Li4SnSiS6 (Cm); PBEsol; unit cell volume 493.8 Å³; number of formula units Z 2
trigonal PtZrHfS6 (P3m1); LDA; unit cell volume 176.3 Å³; number of formula units Z 1
AgInTe2 (I-42d); PBEsol; unit cell volume 528.0 Å³; number of formula units Z 4
CuAuMnGeSe4 (I-4); HSE06; unit cell volume (16 atoms) 384.3 Å³
rhombohedral cupric oxide (R3m); rSCAN; unit cell volume (hexagonal axes) 199.9 Å³; number of formula units Z 9
Mg3Sn (Pm-3m); LDA; unit cell volume (Z = 1) 85.59 Å³
rhombohedral LiCoC2O6 (R-3); r2SCAN+U; unit cell volume (hexagonal axes, 30 atoms) 255.6 Å³; volume per atom 8.520 Å³
monoclinic Bi2CaO4 (C2/m); r²SCAN; unit cell volume (14 atoms) 242.5 Å³; volume per atom 17.32 Å³
triclinic Ga5V4O16(AsO4)·H2O (P1); r²SCAN; unit cell volume 555.7 Å³; number of formula units Z 1; volume per atom 16.84 Å³
MoSi2-type AlAu2 (I4/mmm); r²SCAN; unit cell volume (6 atoms) 98.28 Å³
tetragonal Th3Bi2O7Se2 (P4/nmm); r2SCAN+rVV10; unit cell volume 998.5 Å³; number of atoms in the cell 56
tetragonal NbTaN (P4/nmm); r²SCAN; unit cell volume (Z = 2) 78.54 Å³
CaY2GaO (P4/mmm); mBEEF; unit cell volume (5 atoms) 105.6 Å³
Al(OH)2Cl·2H2O (C2/c); r2SCAN+rVV10; unit cell volume 484.8 Å³; number of atoms in the cell 48
tetragonal UPrP2 (P4/mmm); r²SCAN; unit cell volume 99.92 Å³; number of formula units Z 1; volume per atom 24.98 Å³
ZrAuAl (F-43m); r²SCAN; unit cell volume (12 atoms) 248.8 Å³; volume per atom 20.73 Å³
orthorhombic UInCuS3 (Cmcm); r²SCAN; unit cell volume (24 atoms) 569.8 Å³; volume per atom 23.74 Å³
MgZnTe2 (P3m1); PBE; unit cell volume (4 atoms) 127.6 Å³
monoclinic Bi4Na2O7 (C2/c); r2SCAN+rVV10; unit cell volume (Z = 4) 942.8 Å³; volume per atom 18.13 Å³
triclinic In2CdSeS3 (P1); MACE-MPA-0+D3(BJ) (machine-learned potential); unit cell volume (7 atoms) 183.9 Å³
hexagonal W2GeSi (P-6m2); r²SCAN; unit cell volume 61.32 Å³; number of formula units Z 1
cubic Hg7Mo (Fm-3m); PBEsol; unit cell volume 653.5 Å³; number of atoms in the cell 32; volume per atom 20.42 Å³
monoclinic Tl2YLuTe3S (Pm); r²SCAN; unit cell volume (8 atoms) 259.1 Å³; volume per atom 32.38 Å³
rhombohedral Zn3Hg2S5 (R3m); PET-OMat-S (machine-learned potential); unit cell volume (hexagonal axes) 682.6 Å³; number of formula units Z 3; volume per atom 22.75 Å³
rhombohedral HfSi6C7 (R3m); PET-OMAD-S (machine-learned potential); unit cell volume (hexagonal axes, 42 atoms) 465.9 Å³
hexagonal Tl2Ca (P6_3/mmc); r2SCAN+rVV10; unit cell volume (6 atoms) 169.1 Å³
NaZnSb (P4/nmm); PBEsol; unit cell volume 143.0 Å³; number of formula units Z 2
tetragonal NbZrPb2O6 (I4mm); SevenNet-l3i5 (machine-learned potential); unit cell volume (20 atoms) 291.5 Å³; volume per atom 14.57 Å³
tetragonal TiSiS4 (I-4); r2SCAN+D4; unit cell volume 282.5 Å³; number of formula units Z 2
CaF2 (Pnma); PET-MAD-S 1.6+D3(BJ) (machine-learned potential); unit cell volume 145.8 Å³; number of atoms in the cell 12
CuNb2O6 (P42/mnm); HSE06; unit cell volume 204.4 Å³; number of atoms in the cell 18
trigonal Mo5Ti (P-3m1); PBEsol; unit cell volume 91.52 Å³; number of formula units Z 1